First-principles data

hexagonal PaHBr2 (space group P63/mmc, No. 194)
functional: r2SCAN+rVV10
nearest-neighbour Pa–H distance: 2.22 Å
nearest-neighbour Pa–Br distance: 3.02 Å

VCrNiIr (space group Pmmm)
functional: r2SCAN
nearest-neighbour Cr–Ni distance: 2.59 Å
nearest-neighbour V–Ir distance: 2.59 Å

orthorhombic La5Cu6O4S7 (space group Imma, No. 74)
functional: r2SCAN
nearest-neighbour Cu–S distance: 2.32 Å
nearest-neighbour La–O distance: 2.35 Å
first-neighbor distance r(S–S): 2.82 Å

tetragonal Ba7Bi2SbO2 (space group I4/mmm, No. 139)
functional: r2SCAN+rVV10
nearest-neighbour Ba–O distance: 2.67 Å
nearest-neighbour Ba–Bi distance: 3.53 Å
nearest-neighbour Ba–Sb distance: 3.77 Å